MgRhCu2 (I-4m2, tetragonal)
functional: r2SCAN
per-atom electron population of the occupied Rh(4d) states: 8.9
centre of gravity of the occupied Rh 4d states with respect to the Fermi energy: -2.00 eV
per-atom electron population of the occupied Cu(3d) states: 9.8
centre of gravity of the occupied Cu 3d states with respect to the Fermi energy: -2.73 eV

BaPt2GaGe (P4/nmm, tetragonal)
functional: r2SCAN
per-atom electron population of the occupied Ga(4p) states: 2.1
centre of gravity of the occupied Ga 4p states with respect to the Fermi energy: -3.44 eV
per-atom electron population of the occupied Ge(4s) states: 1.6
centre of gravity of the occupied Ge 4s states with respect to the Fermi energy: -8.91 eV
per-atom electron population of the occupied Ge(4p) states: 3.0
centre of gravity of the occupied Ge 4p states with respect to the Fermi energy: -3.67 eV

Ba3AlO4F (Pnma)
functional: r2SCAN
per-atom electron population of the occupied F(2p) states: 5.8
normalized first moment of the occupied F 2p projected density of states about the VBM: -3.53 eV

PdRhTe3 (Cmc2_1, orthorhombic)
functional: r2SCAN
per-atom electron population of the occupied Te(5p) states: 4.0
centre of gravity of the occupied Te 5p states with respect to the Fermi energy: -4.05 eV

Y3Ni2IrIn3 (P-62m, hexagonal)
functional: r2SCAN
per-atom electron population of the occupied In(5s) states: 1.1
centre of gravity of the occupied In 5s states with respect to the Fermi energy: -5.99 eV
per-atom electron population of the occupied In(5p) states: 2.3
centre of gravity of the occupied In 5p states with respect to the Fermi energy: -2.60 eV

Sr3Au4Al4 (I-43m, cubic)
functional: r2SCAN
per-atom electron population of the occupied Au(5d) states: 9.7
centre of gravity of the occupied Au 5d states with respect to the Fermi energy: -5.27 eV
per-atom electron population of the occupied Al(3p) states: 2.7
centre of gravity of the occupied Al 3p states with respect to the Fermi energy: -3.03 eV

Hg2VO3(PO4) (Cm, monoclinic)
functional: r2SCAN
per-atom electron population of the occupied O(2p) states: 5.0
normalized first moment of the occupied O 2p projected density of states about the VBM: -3.14 eV

Zr4InSnN2 (P-6m2, hexagonal)
functional: r2SCAN
per-atom electron population of the occupied Zr(4d) states: 2.8
centre of gravity of the occupied Zr 4d states with respect to the Fermi energy: -2.90 eV
per-atom electron population of the occupied In(5s) states: 1.1
centre of gravity of the occupied In 5s states with respect to the Fermi energy: -5.69 eV
per-atom electron population of the occupied In(5p) states: 2.2
centre of gravity of the occupied In 5p states with respect to the Fermi energy: -2.74 eV

MgRhSi (P4/nmm, tetragonal)
functional: r2SCAN
per-atom electron population of the occupied Rh(4d) states: 8.5
centre of gravity of the occupied Rh 4d states with respect to the Fermi energy: -3.71 eV
per-atom electron population of the occupied Si(3p) states: 3.3
centre of gravity of the occupied Si 3p states with respect to the Fermi energy: -3.86 eV

AuTl2 (I4/mcm, tetragonal)
functional: r2SCAN
per-atom electron population of the occupied Au(5d) states: 9.7
centre of gravity of the occupied Au 5d states with respect to the Fermi energy: -4.27 eV
per-atom electron population of the occupied Tl(6s) states: 1.6
centre of gravity of the occupied Tl 6s states with respect to the Fermi energy: -5.72 eV
per-atom electron population of the occupied Tl(6p) states: 1.6
centre of gravity of the occupied Tl 6p states with respect to the Fermi energy: -3.51 eV

KTlAgCl3 (P2_1/m, monoclinic)
functional: r2SCAN+rVV10
per-atom electron population of the occupied K(3p) states: 6.0
normalized first moment of the occupied K 3p projected density of states about the VBM: -11.75 eV
per-atom electron population of the occupied Tl(6s) states: 1.9
normalized first moment of the occupied Tl 6s projected density of states about the VBM: -3.06 eV
per-atom electron population of the occupied Tl(6p) states: 0.8
per-atom electron population of the occupied Ag(4d) states: 9.9

NaAcRuH6 (P3m1)
functional: r2SCAN
per-atom electron population of the occupied H(1s) states: 1.1
normalized first moment of the occupied H 1s projected density of states about the VBM: -3.46 eV

Mn2FeV3(PO4)6 (P1)
functional: r2SCAN+U
per-atom electron population of the occupied Mn(3d) states: 5.1
normalized first moment of the occupied Mn 3d projected density of states about the VBM: -3.09 eV
per-atom electron population of the occupied Fe(3d) states: 5.6
normalized first moment of the occupied Fe 3d projected density of states about the VBM: -7.12 eV
per-atom electron population of the occupied V(3d) states: 2.9
normalized first moment of the occupied V 3d projected density of states about the VBM: -3.75 eV

cesium silver bismuth bromide (Cs2AgBiBr6) (Fm-3m, cubic)
functional: r2SCAN+rVV10
per-atom electron population of the occupied Bi(6p) states: 2.1
per-atom electron population of the occupied Br(4p) states: 5.5
normalized first moment of the occupied Br 4p projected density of states about the VBM: -2.41 eV

La2Ge2Bi (Cmmm, orthorhombic)
functional: r2SCAN+rVV10
per-atom electron population of the occupied La(5d) states: 2.1
per-atom electron population of the occupied La(4f) states: 0.2
centre of gravity of the occupied La 4f states with respect to the Fermi energy: -1.60 eV
per-atom electron population of the occupied Ge(4s) states: 1.3
centre of gravity of the occupied Ge 4s states with respect to the Fermi energy: -8.73 eV
per-atom electron population of the occupied Ge(4p) states: 2.7

KLa9Si6O26 (P3, trigonal)
functional: r2SCAN
per-atom electron population of the occupied K(3p) states: 6.0
normalized first moment of the occupied K 3p projected density of states about the VBM: -10.64 eV
per-atom electron population of the occupied La(5d) states: 1.1
normalized first moment of the occupied La 5d projected density of states about the VBM: -2.49 eV
per-atom electron population of the occupied La(4f) states: 0.2
normalized first moment of the occupied La 4f projected density of states about the VBM: -1.55 eV

MgMoPt2 (P4/mmm, tetragonal)
functional: r2SCAN
per-atom electron population of the occupied Mo(4d) states: 5.2
centre of gravity of the occupied Mo 4d states with respect to the Fermi energy: -3.00 eV
per-atom electron population of the occupied Pt(5d) states: 9.0
centre of gravity of the occupied Pt 5d states with respect to the Fermi energy: -4.07 eV

MnPt12Zn3 (P4/mmm, tetragonal)
functional: r2SCAN
per-atom electron population of the occupied Mn(3d) states: 5.5
centre of gravity of the occupied Mn 3d states with respect to the Fermi energy: -2.91 eV
per-atom electron population of the occupied Pt(5d) states: 9.0
centre of gravity of the occupied Pt 5d states with respect to the Fermi energy: -3.39 eV
per-atom electron population of the occupied Zn(3d) states: 10
centre of gravity of the occupied Zn 3d states with respect to the Fermi energy: -7.14 eV

La5Tc2O12 (C2/m, monoclinic)
functional: r2SCAN
per-atom electron population of the occupied O(2p) states: 4.8
normalized first moment of the occupied O 2p projected density of states about the VBM: -3.15 eV

Ti8C5 (R-3m, rhombohedral)
functional: r2SCAN
per-atom electron population of the occupied Ti(3d) states: 2.8
centre of gravity of the occupied Ti 3d states with respect to the Fermi energy: -2.45 eV
per-atom electron population of the occupied C(2p) states: 3.4
centre of gravity of the occupied C 2p states with respect to the Fermi energy: -3.53 eV

Mg5PdPb (P4/mmm)
functional: r2SCAN
per-atom electron population of the occupied Pd(4d) states: 9.7
centre of gravity of the occupied Pd 4d states with respect to the Fermi energy: -3.41 eV
per-atom electron population of the occupied Pb(6s) states: 1.9
centre of gravity of the occupied Pb 6s states with respect to the Fermi energy: -8.96 eV
per-atom electron population of the occupied Pb(6p) states: 4.4
centre of gravity of the occupied Pb 6p states with respect to the Fermi energy: -2.57 eV

Ce2PuN2Te2 (C2/m, monoclinic)
functional: r2SCAN
per-atom electron population of the occupied Pu(5f) states: 5.2
centre of gravity of the occupied Pu 5f states with respect to the Fermi energy: -1.44 eV
per-atom electron population of the occupied N(2p) states: 3.8
centre of gravity of the occupied N 2p states with respect to the Fermi energy: -3.06 eV
per-atom electron population of the occupied Te(5s) states: 1.6
centre of gravity of the occupied Te 5s states with respect to the Fermi energy: -11.30 eV

SrTiTeO6 (P312, trigonal)
functional: r2SCAN
per-atom electron population of the occupied O(2p) states: 5.0
normalized first moment of the occupied O 2p projected density of states about the VBM: -1.80 eV

TiTaGeC (P-6m2)
functional: r2SCAN
per-atom electron population of the occupied Ti(3d) states: 2.9
centre of gravity of the occupied Ti 3d states with respect to the Fermi energy: -2.85 eV
per-atom electron population of the occupied Ta(5d) states: 4.0
centre of gravity of the occupied Ta 5d states with respect to the Fermi energy: -3.80 eV
per-atom electron population of the occupied Ge(4s) states: 1.4
centre of gravity of the occupied Ge 4s states with respect to the Fermi energy: -9.10 eV